## monoclinic GaSc3Y4C4O4 (No. 6)
GGA-PBEsol results
volume of the unit cell: 235.4 Å³
number of atoms in the cell: 16

## tetragonal In2BeS4 (No. 121)
r2SCAN+rVV10 results
unit-cell volume (Z = 2): 314.0 Å³

## tetragonal AlCu2 (No. 139)
r²SCAN results
unit cell volume (6 atoms): 73.80 Å³
volume per atom: 12.30 Å³

## SnBiSbTe4 (I-4m2)
DFT-LDA results
unit cell volume: 468.4 Å³
number of atoms in the cell: 14
volume per atom: 33.46 Å³

## cubic CuK2AsCl6 (No. 225)
GGA-PBEsol results
cell volume: 955.2 Å³
number of atoms in the cell: 40
volume per atom: 23.88 Å³

## hexagonal RhB
PET-OMAD-S (machine-learned potential) results
cell volume V (Z = 2): 39.62 Å³

## tetragonal In2Au6Cu (No. 136)
r²SCAN results
cell volume: 317.3 Å³
number of atoms in the cell: 18

## orthorhombic Cr2BaTe4 (No. 62)
r2SCAN+rVV10 results
unit cell volume (28 atoms): 794.4 Å³

## monoclinic Ca4HF7 (No. 6)
r²SCAN results
conventional cell volume (Z = 1): 145.6 Å³

## La2Pt4CuSb3 (P-4m2)
r²SCAN results
volume of the unit cell: 217.3 Å³
number of atoms in the cell: 10
volume per atom: 21.73 Å³

## tetragonal Ta2HfO6 (No. 139)
GGA-PBEsol results
volume of the unit cell: 185.0 Å³
number of formula units Z: 2
volume per atom: 10.28 Å³

## trigonal Al2TbGe2 (No. 164)
r2SCAN+rVV10 results
unit cell volume: 102.7 Å³
number of atoms in the cell: 5
volume per atom: 20.54 Å³